DFT results

Q: What does r²SCAN give for pyrochlore Nd2Tc2O7?
A: The volume of the conventional unit cell (Z = 8) is 1141 Å³.

Q: What does BEEF-vdW give for MnVSn2Se8 (space group P-1) (remark: not the ground state; doubtful: it relaxed to a cell whose proportions differ from the given one's by over 8%)?
A: The cell volume V (Z = 1) is 317.4 Å³.

Q: What does GGA-PBEsol give for VMo2NbO8 (space group Pmmm) (remark: doubtful)?
A: The volume of the conventional unit cell is 128.9 Å³ and the number of atoms in the cell is 12.

Q: What does GGA-PBEsol give for SrNiSi (space group P4/nmm)?
A: The cell volume (6 atoms) is 134.5 Å³.

Q: What does SevenNet-l3i5 (machine-learned potential) give for Ni3Cu2Al (space group C2/m) (remark: doubtful)?
A: The conventional cell volume (Z = 2) is 135.8 Å³ and the volume per atom is 11.32 Å³.

Q: What does r²SCAN give for wurtzite-derived BeSiN2?
A: The cell volume (Z = 4) is 133.6 Å³ and the volume per atom is 8.350 Å³.

Task: estimate the GGA-PBE result for SrCO3 (space group Ama2).
Answer: volume of the unit cell 295.2 Å³ and number of formula units Z 4

Q: What does HSE give for CaSn2Bi2 (space group P63/mmc)?
A: The volume of the conventional unit cell (Z = 2) is 379.1 Å³.

Q: What does r²SCAN give for beta-MgAgSb (space group P4/nmm)?
A: The unit cell volume is 133.2 Å³ and the number of atoms in the cell is 6.

Task: estimate the LDA result for α-CuGaO2.
Answer: unit cell volume (hexagonal axes, Z = 3) 129.3 Å³

Q: What does r²SCAN give for CoGaAl2 (space group Cm)?
A: The conventional cell volume is 457.0 Å³ and the number of atoms in the cell is 32.

Task: estimate the r2SCAN+rVV10 result for BaAgCuTe2 (space group P3m1).
Answer: unit cell volume 144.8 Å³ and number of formula units Z 1